PBEsol+DMFT gives SrNiZnGe2 (#107) an electronic heat capacity coefficient of 6.220 mJ/(mol K²).